AlCuSeTe in Cc, monoclinic, for T = 300 K / r2SCAN / median free path ℓ of the phonons that carry heat 150 nm / median velocity of the phonons responsible for heat conduction 2.2 km/s / thermal-conductivity-weighted median phonon lifetime 59 ps